tetragonal ordered SrSe0.75S0.25 in P4/mmm, no. 123, point defect N_S, growth conditions most conducive to defect formation by r2SCAN+rVV10 with HSE06 band edges => defect formation energy E^f for a mid-gap Fermi level 1.61 eV
tetragonal NaS2 in I-42d, no. 122, point defect H_i, growth conditions most conducive to defect formation by r2SCAN with HSE06 band edges => defect formation energy E^f for a mid-gap Fermi level 0.89 eV